{"formula": "cubic perovskite BaO3Pa", "xc": "DFT (r2SCAN)", "C11 [GPa]": 234, "C12 [GPa]": 70.3, "C44 [GPa]": 42.8}
{"formula": "CuSSe2TlZr", "sg": "Cmcm", "xc": "DFT (r2SCAN)", "C44 [GPa]": 19.9, "C55 [GPa]": 31.3, "C66 [GPa]": 20.6}
{"formula": "LaY2Ga4", "sg": "Immm", "xc": "DFT (r2SCAN)", "C44 [GPa]": 47.2, "C55 [GPa]": 52.5, "C66 [GPa]": 63.3}
{"formula": "Ni4SnY", "sg": "Cmmm", "xc": "DFT (r2SCAN)", "C44 [GPa]": 41.9, "C55 [GPa]": 95.3, "C66 [GPa]": 59.5}